1. ordered BiInTe₀.₅Se₂.₅ (space group R3m): HSE06 with spin-orbit coupling single-axis share of the spin texture at the conduction band minimum in HSE06 50 %, HSE06 spin-splitting energy ΔE at the CBM 183 meV, Eg (HSE06+SOC) 0.26 eV, single-axis spin fraction at the valence band edge in HSE06 50 %, HSE06 spin splitting at the valence band maximum 202 meV, αR (CBM, HSE06) 1.88 eV Å